[DFT (r2SCAN)] Ag2Pd3 (space group R-3m, No. 166): magnetic polarization J = 0.10 T, spin polarization at EF = -51 %
[DFT (r2SCAN)] ordered ZnSe0.5S0.5 (space group P3m1, No. 156): electron-phonon contribution to the band gap temperature coefficient at 300 K (fixed lattice) = -0.44 meV/K, zero-point vibrational correction to the bandgap without lattice expansion = -81 meV, electron-phonon renormalization of the band gap at 300 K (fixed lattice) = -174 meV
[r2SCAN+U+rVV10] CdI2-type nickel dioxide, T = 600 K: size of cubic forces relative to harmonic forces in per cent for classical thermal motion = 16, percentage contribution of four-phonon processes to the scattering of heat-carrying phonons = 7, percentage contribution of tunneling to thermal conductivity = 0.00
[hybrid DFT (HSE06)] Bi2TbO4I (space group P4/mmm, No. 123) (remark: 4f levels left out): computed E_gap = 2.15 eV
[r2SCAN with HSE06 band edges] Mg2Te2O7 (space group Cm, No. 8), Cl_{O}, 4b site (0.39, 0.19, 0.68): (−/+) defect level above the top of the valence band = 2.38 eV, (−/+) defect level below the bottom of the conduction band = 2.11 eV
[r2SCAN+rVV10] a-La2O3-Nb2O5-Ta2O5 (molar ratio 50:25:25) (remark: a learned potential made the glass): gravimetric density = 6.373 g/cm^3, Young's modulus of elasticity = 84.554 GPa, average cation CN = 6.536, average bond length = 2.282 Å, ΔE_form = -3.408 eV atom⁻¹
[r2SCAN+rVV10] OsCdBr6 (space group C2/m, No. 12): energy above the convex hull = 47 meV atom⁻¹, E_coh = 2.83 eV atom⁻¹, volumetric mass density = 5.64 g/cm^3, formation enthalpy with spin-orbit coupling = -0.481 eV atom⁻¹
[r2SCAN+U] Co2Mn3TiP6O24 (space group P1, No. 1): stiffness coefficient c44 = 56.4 GPa, stiffness coefficient c55 = 60.4 GPa, stiffness coefficient c66 = 34.5 GPa, stiffness coefficient c14 = -0.1 GPa, stiffness coefficient c15 = 6.1 GPa, stiffness coefficient c16 = 1.1 GPa
[DFT (r2SCAN)] AlSr (space group Cmcm, No. 63): unscreened free-electron (Drude) plasma energy = 2.99 eV, lowest principal unscreened plasma frequency = 2.35 eV, lowest plasmon excitation energy = 10.03 eV, Q_LSP (−ε′/ε″) at 633 nm = 0.14, solar absorptance at zero transmittance = 50 %, visible light transmittance of a 10 nm film = 41 %
[DFT (r2SCAN)] Ti2Zn3Ga (space group Pmm2): electric field gradient (EFG) Vzz at gallium nuclei = 6.37 ×10²¹ V/m², EFG asymmetry (Ga) = 0.06, absolute value of the nuclear quadrupole coupling constant of gallium = 26.3 MHz, highest NQR transition frequency for Ga = 13.2 MHz
[r2SCAN+rVV10 shifted to the HSE06 gap] LiNaSbCl6 (space group P-31c, No. 163): computed energy difference ΔE (absorption onset minus band gap) = 1.88 eV, direct-transition absorption onset at α = 10 × 10⁴ cm⁻¹ = 4.82 eV, linear absorption coefficient (direct transitions, 589 nm) = 0.00 per μm, limiting efficiency of a 0.5-micrometre-thick solar cell based on the direct absorption spectrum = 1.8 %
[DFT (r2SCAN)] Sn2LiNaS4 (space group Fmm2, No. 42): EFG asymmetry (Sn) = 0.42